First-principles data

At the DFT-r2SCAN level, MoWY2Si2C [Cm] shows an energy above hull of 0.0 meV/atom, a cohesive energy of 6.18 eV/atom, a states at Fermi level of 0.25 per eV per atom, an unenhanced Sommerfeld coefficient of 4.13 mJ/(mol K²), a density of 7.10 g/cm³ and a formation energy with spin-orbit coupling of -0.632 eV/atom.
At the DFT-r2SCAN level, RuNi2Y6 [Immm] shows an energy above hull of 48 meV/atom, a cohesive energy of 4.73 eV/atom, a states at Fermi level of 0.91 per eV per atom, an unenhanced Sommerfeld coefficient of 19.35 mJ/(mol K²) and a density of 5.84 g/cm³.
According to DFT-r2SCAN, ZnCu4La2Si3 [P-4m2] has an energy above hull of 16 meV/atom, a cohesive energy of 4.42 eV/atom, a states at Fermi level of 0.39 per eV per atom, an unenhanced Sommerfeld coefficient of 9.2 mJ/(mol K²) and a density of 6.56 g/cm³.
At the DFT-r2SCAN level, GaPt6Mg5 [Immm] shows an energy above hull of 0.0 meV/atom, a cohesive energy of 4.68 eV/atom, a states at Fermi level of 0.19 per eV per atom, an unenhanced Sommerfeld coefficient of 5.4 mJ/(mol K²), a density of 12.34 g/cm³ and a formation energy with spin-orbit coupling of -0.854 eV/atom.
According to DFT-r2SCAN, CrCu2Na2S4 [Cm] has an energy above hull of 75 meV/atom, a cohesive energy of 3.65 eV/atom, a states at Fermi level of 0.30 per eV per atom, an unenhanced Sommerfeld coefficient of 6.30 mJ/(mol K²) and a density of 3.62 g/cm³.
At the DFT-r2SCAN level, Al2CuPt3 [P4/mmm] shows an energy above hull of 61 meV/atom, a cohesive energy of 5.50 eV/atom, a states at Fermi level of 0.29 per eV per atom, an unenhanced Sommerfeld coefficient of 4.02 mJ/(mol K²), a density of 13.89 g/cm³ and a formation energy with spin-orbit coupling of -0.786 eV/atom.
At the DFT-r2SCAN level, Co8FeZr3 [R3m] shows an energy above hull of 53 meV/atom, a cohesive energy of 5.14 eV/atom, a states at Fermi level of 0.67 per eV per atom, an unenhanced Sommerfeld coefficient of 19.0 mJ/(mol K²) and a density of 8.29 g/cm³.
At the DFT-r2SCAN level, Nb6PtSb [Pm-3] shows an energy above hull of 78 meV/atom, a cohesive energy of 6.18 eV/atom, a states at Fermi level of 1.40 per eV per atom, an unenhanced Sommerfeld coefficient of 26.48 mJ/(mol K²), a density of 10.15 g/cm³ and a formation energy with spin-orbit coupling of -0.338 eV/atom.
According to DFT-r2SCAN, Hf4C3O [Cmmm] has an energy above hull of 27 meV/atom, a cohesive energy of 7.93 eV/atom, a states at Fermi level of 0.20 per eV per atom, an unenhanced Sommerfeld coefficient of 3.76 mJ/(mol K²), a density of 12.92 g/cm³ and a formation energy with spin-orbit coupling of -1.539 eV/atom.
At the DFT-r2SCAN level, Zn3Pd2Y3 [P-62m] shows an energy above hull of 86 meV/atom, a cohesive energy of 3.72 eV/atom, a states at Fermi level of 0.55 per eV per atom, an unenhanced Sommerfeld coefficient of 10.32 mJ/(mol K²) and a density of 6.70 g/cm³.
According to r2SCAN+rVV10, AuH3SI3 [Pc] has an energy above hull of 0.0 meV/atom, a cohesive energy of 2.39 eV/atom, a states at Fermi level of 0.07 per eV per atom, an unenhanced Sommerfeld coefficient of 1.28 mJ/(mol K²), a density of 5.16 g/cm³ and a formation energy with spin-orbit coupling of -0.098 eV/atom.
According to DFT-r2SCAN, IrK6F12 [R-3] has an energy above hull of 68 meV/atom, a cohesive energy of 3.59 eV/atom, a states at Fermi level of 0.79 per eV per atom, an unenhanced Sommerfeld coefficient of 35.5 mJ/(mol K²), a density of 2.74 g/cm³ and a cohesive energy with spin-orbit coupling of 3.55 eV/atom.
According to r2SCAN+rVV10, InCe3K4Se8 [R-3m] has an energy above hull of 44 meV/atom, a cohesive energy of 4.32 eV/atom, a states at Fermi level of 0.36 per eV per atom, an unenhanced Sommerfeld coefficient of 13.6 mJ/(mol K²) and a density of 4.56 g/cm³.
According to DFT-r2SCAN, V2FeTe4 [C2/m] has an energy above hull of 68 meV/atom, a cohesive energy of 3.69 eV/atom, a states at Fermi level of 0.32 per eV per atom, an unenhanced Sommerfeld coefficient of 5.32 mJ/(mol K²), a density of 6.55 g/cm³ and a formation energy with spin-orbit coupling of -0.389 eV/atom.
According to DFT-r2SCAN, Sc5MgGa3 [P63/mcm] has an energy above hull of 7 meV/atom, a cohesive energy of 3.91 eV/atom, a states at Fermi level of 0.54 per eV per atom, an unenhanced Sommerfeld coefficient of 11.34 mJ/(mol K²) and a density of 4.22 g/cm³.
At the DFT-r2SCAN level, AuTiZr2N [P4/mmm] shows an energy above hull of 35 meV/atom, a cohesive energy of 5.97 eV/atom, a states at Fermi level of 0.44 per eV per atom, an unenhanced Sommerfeld coefficient of 5.20 mJ/(mol K²), a density of 8.93 g/cm³ and a formation energy with spin-orbit coupling of -1.131 eV/atom.
At the DFT-r2SCAN level, Mo5W4 [I4/mmm] shows an energy above hull of 10 meV/atom, a cohesive energy of 6.67 eV/atom, a states at Fermi level of 0.44 per eV per atom, an unenhanced Sommerfeld coefficient of 9.36 mJ/(mol K²), a density of 14.24 g/cm³ and a formation energy with spin-orbit coupling of 0.011 eV/atom.
At the r2SCAN+U level, RuFeY2O7 [Imma] shows an energy above hull of 0.0 meV/atom, a states at Fermi level of 0.008 per eV per atom, an unenhanced Sommerfeld coefficient of 0.21 mJ/(mol K²) and a density of 5.70 g/cm³.
At the DFT-r2SCAN level, Ga2IrBa [Cmcm] shows an energy above hull of 30 meV/atom, a cohesive energy of 4.30 eV/atom, a states at Fermi level of 0.48 per eV per atom, an unenhanced Sommerfeld coefficient of 4.52 mJ/(mol K²), a density of 8.35 g/cm³ and a formation energy with spin-orbit coupling of -0.583 eV/atom.
At the r2SCAN+rVV10 level, Pt2La4I3 [P-3m1] shows an energy above hull of 13 meV/atom, a cohesive energy of 5.15 eV/atom, a states at Fermi level of 0.73 per eV per atom, an unenhanced Sommerfeld coefficient of 15.48 mJ/(mol K²), a density of 7.19 g/cm³ and a formation energy with spin-orbit coupling of -1.410 eV/atom.
According to DFT-r2SCAN, Ir2RuV3 [P4/mmm] has an energy above hull of 86 meV/atom, a cohesive energy of 6.19 eV/atom, a states at Fermi level of 0.86 per eV per atom, an unenhanced Sommerfeld coefficient of 12.18 mJ/(mol K²), a density of 12.94 g/cm³ and a formation energy with spin-orbit coupling of -0.429 eV/atom.
At the r2SCAN+rVV10 level, YTe2Se [Cmcm] shows an energy above hull of 28 meV/atom, a cohesive energy of 4.26 eV/atom, a states at Fermi level of 0.15 per eV per atom, an unenhanced Sommerfeld coefficient of 1.44 mJ/(mol K²), a density of 6.31 g/cm³ and a formation energy with spin-orbit coupling of -1.240 eV/atom.
According to DFT-r2SCAN, CuPaSi [P6_3/mmc] has an energy above hull of 0.0 meV/atom, a cohesive energy of 5.45 eV/atom, a states at Fermi level of 0.42 per eV per atom, an unenhanced Sommerfeld coefficient of 2.97 mJ/(mol K²), a density of 9.79 g/cm³ and a formation energy with spin-orbit coupling of -0.507 eV/atom.
At the r2SCAN+rVV10 level, ZrTe4 [P4/mcc] shows an energy above hull of 19 meV/atom, a cohesive energy of 3.86 eV/atom, a states at Fermi level of 0.24 per eV per atom, an unenhanced Sommerfeld coefficient of 2.85 mJ/(mol K²), a density of 6.34 g/cm³ and a formation energy with spin-orbit coupling of -0.653 eV/atom.